DFT results

Task: estimate the r2SCAN result for VMn5Al2Si10 (P2).
Answer: total magnetic moment 0.00 μB/formula unit

Task: estimate the r2SCAN result for FePd (iron palladium) (Pm-3m) (remark: not the ground state).
Answer: total magnetic moment 3.51 μB/formula unit